* C15H12Br2N2O3 (space group Cc): r2SCAN+rVV10 electron DOS mass m_de 3.8 m0, N_C (300 K) 1.8e+20 cm⁻³, energy of the next conduction band above the lowest one 0.00 eV, hole eff. mass 13 m0, valence-band density-of-states effective mass 6.7 m0, N_V (300 K) 4.4e+20 cm⁻³
* InGa7O12 (space group P-1): r²SCAN electron DOS mass m_de 0.26 m0, N_C (300 K) 3.2e+18 cm⁻³, energy of the next conduction band above the lowest one 3.19 eV, hole eff. mass 4.8 m0, valence-band density-of-states effective mass 9.6 m0, N_V (300 K) 7.4e+20 cm⁻³
* Pb(SH)Br (space group C2/m): r2SCAN+rVV10 electron DOS mass m_de 0.81 m0, N_C (300 K) 1.8e+19 cm⁻³, energy of the next conduction band above the lowest one 0.98 eV, hole eff. mass 1.2 m0, valence-band density-of-states effective mass 4.7 m0, N_V (300 K) 2.5e+20 cm⁻³
* orthorhombic Li2NiO2: r2SCAN+U electron DOS mass m_de 3.2 m0, N_C (300 K) 1.5e+20 cm⁻³, energy of the next conduction band above the lowest one 3.09 eV, hole eff. mass 3.0 m0, valence-band density-of-states effective mass 6.0 m0, N_V (300 K) 3.6e+20 cm⁻³
* Ca4H5Si3B5O20 (space group P1): r²SCAN electron DOS mass m_de 0.54 m0, N_C (300 K) 1e+19 cm⁻³, energy of the next conduction band above the lowest one 0.75 eV, hole eff. mass 9.8 m0, valence-band density-of-states effective mass 8.7 m0, N_V (300 K) 6.5e+20 cm⁻³
* Rb2SrCd2O4 (space group C2/m): r²SCAN electron DOS mass m_de 0.47 m0, N_C (300 K) 8.1e+18 cm⁻³, energy of the next conduction band above the lowest one 2.38 eV, hole eff. mass 4.2 m0, valence-band density-of-states effective mass 9.5 m0, N_V (300 K) 7.3e+20 cm⁻³
* Sr3BiP (space group P2_1/c): r2SCAN+rVV10 electron DOS mass m_de 0.19 m0, N_C (300 K) 2.1e+18 cm⁻³, energy of the next conduction band above the lowest one 0.55 eV, hole eff. mass 1.6 m0, valence-band density-of-states effective mass 3.1 m0, N_V (300 K) 1.3e+20 cm⁻³
* Ba4Ta2O9 (space group C2/c): r²SCAN electron DOS mass m_de 1.2 m0, N_C (300 K) 3.4e+19 cm⁻³, energy of the next conduction band above the lowest one 0.12 eV, hole eff. mass 3.5 m0, valence-band density-of-states effective mass 5.6 m0, N_V (300 K) 3.3e+20 cm⁻³
* TcO3Cl (space group P2_1/c): r2SCAN+rVV10 electron DOS mass m_de 6.4 m0, N_C (300 K) 4.1e+20 cm⁻³, energy of the next conduction band above the lowest one 0.00 eV, hole eff. mass 6.5 m0, valence-band density-of-states effective mass 7.3 m0, N_V (300 K) 5e+20 cm⁻³
* Rb3Tl3HgCl8 (space group R-3m): r2SCAN+rVV10 electron DOS mass m_de 1.3 m0, N_C (300 K) 3.9e+19 cm⁻³, energy of the next conduction band above the lowest one 1.30 eV, hole eff. mass 3.3 m0, valence-band density-of-states effective mass 5.7 m0, N_V (300 K) 3.4e+20 cm⁻³
* K2ZnPb (space group Cmcm): r²SCAN electron DOS mass m_de 0.85 m0, N_C (300 K) 2e+19 cm⁻³, energy of the next conduction band above the lowest one 0.15 eV, hole eff. mass 0.82 m0, valence-band density-of-states effective mass 0.91 m0, N_V (300 K) 2.2e+19 cm⁻³
* Dion–Jacobson layered perovskite CsBa2Ta3O10: r²SCAN electron DOS mass m_de 0.86 m0, N_C (300 K) 2e+19 cm⁻³, energy of the next conduction band above the lowest one 0.70 eV, hole eff. mass 2.0 m0, valence-band density-of-states effective mass 3.6 m0, N_V (300 K) 1.7e+20 cm⁻³
* CsScVF6 (space group Imma): r2SCAN+U electron DOS mass m_de 6.9 m0, N_C (300 K) 4.5e+20 cm⁻³, splitting between the lowest CB and the next like-spin CB 0.04 eV, energy separation to the opposite-spin conduction band minimum 0.05 eV, hole eff. mass 6.2 m0, valence-band density-of-states effective mass 4.9 m0
* Ca2MnNbO6 (space group P2_1/m): r2SCAN+U electron DOS mass m_de 3.9 m0, N_C (300 K) 2e+20 cm⁻³, splitting between the lowest CB and the next like-spin CB 1.02 eV, hole eff. mass 5.8 m0, valence-band density-of-states effective mass 5.6 m0, N_V (300 K) 3.4e+20 cm⁻³
* C7H9BO3 (space group P2_1/c): r2SCAN+rVV10 electron DOS mass m_de 5.1 m0, N_C (300 K) 2.9e+20 cm⁻³, energy of the next conduction band above the lowest one 0.00 eV, hole eff. mass 14 m0, valence-band density-of-states effective mass 12 m0, N_V (300 K) 1e+21 cm⁻³
* (C6H6O2)(C10H2N4) (space group P-1): r2SCAN+rVV10 electron DOS mass m_de 2.2 m0, N_C (300 K) 8.1e+19 cm⁻³, energy of the next conduction band above the lowest one 0.86 eV, hole eff. mass 4.5 m0, valence-band density-of-states effective mass 6.9 m0, N_V (300 K) 4.6e+20 cm⁻³
* SnAs2O7 (space group P21/c): r²SCAN electron DOS mass m_de 0.48 m0, N_C (300 K) 8.4e+18 cm⁻³, energy of the next conduction band above the lowest one 0.83 eV, hole eff. mass 14 m0, valence-band density-of-states effective mass 13 m0, N_V (300 K) 1.2e+21 cm⁻³
* C3H16N6O2S3 (space group C2/c): r2SCAN+rVV10 electron DOS mass m_de 6.4 m0, N_C (300 K) 4.1e+20 cm⁻³, energy of the next conduction band above the lowest one 0.03 eV, hole eff. mass 22 m0, valence-band density-of-states effective mass 17 m0, N_V (300 K) 1.7e+21 cm⁻³
* Lu2O2(SO4) (space group C2/c): r²SCAN electron DOS mass m_de 1.2 m0, N_C (300 K) 3.4e+19 cm⁻³, energy of the next conduction band above the lowest one 0.07 eV, hole eff. mass 2.4 m0, valence-band density-of-states effective mass 13 m0, N_V (300 K) 1.2e+21 cm⁻³
* C12H20OS4 (space group P-1): r2SCAN+rVV10 electron DOS mass m_de 5.5 m0, N_C (300 K) 3.2e+20 cm⁻³, energy of the next conduction band above the lowest one 0.06 eV, hole eff. mass 12 m0, valence-band density-of-states effective mass 11 m0, N_V (300 K) 9e+20 cm⁻³
* LuAG (Lu3Al5O12): r²SCAN electron DOS mass m_de 1.0 m0, N_C (300 K) 2.5e+19 cm⁻³, energy of the next conduction band above the lowest one 0.27 eV, hole eff. mass 5.1 m0, valence-band density-of-states effective mass 7.4 m0, N_V (300 K) 5e+20 cm⁻³
* Ba3SrCl8 (space group I4/mmm): r2SCAN+rVV10 electron DOS mass m_de 0.83 m0, N_C (300 K) 1.9e+19 cm⁻³, energy of the next conduction band above the lowest one 0.39 eV, hole eff. mass 1.4 m0, valence-band density-of-states effective mass 4.3 m0, N_V (300 K) 2.3e+20 cm⁻³
* Sr4VMoO8 (space group C2/m): r2SCAN+U electron DOS mass m_de 5.5 m0, N_C (300 K) 3.2e+20 cm⁻³, splitting between the lowest CB and the next like-spin CB 0.00 eV, hole eff. mass 2.9 m0, valence-band density-of-states effective mass 7.7 m0, N_V (300 K) 5.3e+20 cm⁻³
* C10H8Cl2CoN2 (space group P-1): r2SCAN+rVV10 electron DOS mass m_de 6.0 m0, N_C (300 K) 3.7e+20 cm⁻³, splitting between the lowest CB and the next like-spin CB 0.01 eV, energy separation to the opposite-spin conduction band minimum 0.14 eV, hole eff. mass 39 m0, valence-band density-of-states effective mass 13 m0